* Ru: r²SCAN unit cell volume 26.98 Å³, number of atoms in the cell 2
* Ba6NiAg2 (space group Amm2): r²SCAN+rVV10 unit cell volume (Z = 4) 1386 Å³
* GePb10C3 (space group R3m): rev-vdW-DF2 unit cell volume (hexagonal axes) 1155 Å³, number of atoms in the cell 42
* AuGaS2 (space group R-3m): HSE06 volume of the conventional unit cell (hexagonal axes, Z = 3) 242.4 Å³
* La6Co13Pb (space group I4/mcm): r²SCAN volume of the conventional unit cell 1532 Å³, number of formula units Z 4
* La3LuGe3 (space group R3c): r²SCAN volume of the unit cell (hexagonal axes, 42 atoms) 1167 Å³, volume per atom 27.78 Å³
* Sr3PbCl8 (space group I4/mmm): r²SCAN cell volume V 684.2 Å³, number of atoms in the cell 24, volume per atom 28.51 Å³
* Sn2Cd3SeTe4 (space group I4/mmm): PBEsol unit cell volume (Z = 2) 554.1 Å³
* MgYAg2Si2 (space group P-3m1): r²SCAN conventional cell volume 112.4 Å³, number of formula units Z 1
* Fr2NiCl4 (space group Cmcm): r²SCAN+U cell volume V 929.9 Å³, number of atoms in the cell 28
* Cs2MnF5 (space group P4/mmm): MACE-MPA-0+D3(BJ) (machine-learned potential) unit cell volume (Z = 1) 188.5 Å³, volume per atom 23.56 Å³
* In2GeI8 (space group C2/m): r²SCAN+rVV10 volume of the unit cell 912.6 Å³, number of atoms in the cell 22